First-principles data

At the PET-OMAD-S (machine-learned potential) level, Cs$_{3}$ZnBr$_{5}$ (cesium zinc bromide) [No. 140] shows a unit-cell volume (36 atoms) of 1357 Å³.
According to r2SCAN+rVV10, magnesium selenate (MgSeO$_{4}$) [No. 63] has a unit cell volume of 284.6 Å³ and a number of atoms in the cell of 24.
According to PET-MAD-S 1.6+D3(BJ) (machine-learned potential), GeSi2O6 [C222] has a volume of the conventional unit cell (18 atoms) of 259.8 Å³.
At the HSE level, SbTe$_{5}$ [No. 10] shows a cell volume V of 195.7 Å³, a number of formula units Z of 1 and a volume per atom of 32.62 Å³.
At the SevenNet-l3i5 (machine-learned potential) level, MgBi$_{2}$O$_{6}$ (magnesium bismuth oxide) [No. 136] shows a conventional cell volume of 241.4 Å³ and a number of atoms in the cell of 18.
According to GGA-PBEsol, Hf$_{2}$Sb (hafnium antimonide) [No. 139] has a unit cell volume of 126.6 Å³ and a number of atoms in the cell of 6.
According to PET-OMat-S (machine-learned potential), KIrS$_{2}$ (potassium iridium sulfide) [No. 166] has a conventional cell volume (hexagonal axes, Z = 3) of 292.8 Å³.
According to rigid-ion Morse (force field), Li$_{4}$ZrTiO$_{6}$ (lithium zirconium titanium oxide) [No. 5] has a volume of the unit cell (24 atoms) of 227.3 Å³.
At the PET-OMAD-S (machine-learned potential) level, NbIrCo intermetallic [No. 194] shows a volume of the unit cell of 81.57 Å³ and a number of formula units Z of 2.
According to PET-OMat-S (machine-learned potential), gallium bismuthide (GaBi) [No. 87] has a volume of the unit cell (Z = 8) of 434.5 Å³.
At the r²SCAN level, Zr2Fe2GeSi [Pmma] shows a unit cell volume of 192.2 Å³ and a number of atoms in the cell of 12.
According to BEEF-vdW, Pb$_{2}$Nb$_{2}$O$_{3}$(SeO$_{3}$)$_{4}$ [No. 15] has a volume of the conventional unit cell (92 atoms) of 1547 Å³.
According to r²SCAN, Ta3Nb3C2S4 [P-3m1] has a unit cell volume of 172.9 Å³, a number of atoms in the cell of 12 and a volume per atom of 14.41 Å³.
At the MACE-MPA-0 (machine-learned potential) level, low-cristobalite gallium phosphate shows a conventional cell volume of 373.2 Å³ and a number of atoms in the cell of 24.
According to r²SCAN, SrCuGa3 [I4mm] has a unit cell volume of 195.7 Å³ and a number of atoms in the cell of 10.
At the GGA-PBEsol level, Al$_{7}$NP$_{6}$ [No. 160] shows a unit cell volume (hexagonal axes, Z = 3) of 796.3 Å³ and a volume per atom of 18.96 Å³.
According to GGA-PBEsol, tantalum diarsenide (TaAs$_{2}$) [No. 12] has a conventional cell volume of 212.4 Å³ and a number of formula units Z of 4.
At the LAK level, SrGa$_{3}$Si (strontium gallium silicide) [No. 107] shows a cell volume (Z = 2) of 213.5 Å³.
At the MACE-MPA-0 (machine-learned potential) level, Nb$_{4}$Rh$_{4}$SbAs$_{3}$ [No. 215] shows a conventional cell volume of 224.5 Å³, a number of atoms in the cell of 12 and a volume per atom of 18.71 Å³.
At the r²SCAN level, YRhAs (yttrium rhodium arsenide) [No. 11] shows a unit cell volume (18 atoms) of 331.9 Å³ and a volume per atom of 18.44 Å³.
According to WC, CoCu intermetallic [No. 166] has a unit-cell volume (hexagonal axes, Z = 3) of 65.73 Å³.
At the MACE-MPA-0 (machine-learned potential) level, V$_{2}$Pt$_{6}$B (vanadium platinum boride) [No. 225] shows a volume of the unit cell of 530.1 Å³, a number of formula units Z of 4 and a volume per atom of 14.72 Å³.
At the GGA-PBE level, TlTaO4 [Cmc21] shows a unit cell volume (Z = 4) of 343.5 Å³ and a volume per atom of 14.31 Å³.
According to r²SCAN, YbFeRuP$_{2}$ (ytterbium iron ruthenium phosphide) [No. 119] has a cell volume of 146.8 Å³ and a number of atoms in the cell of 10.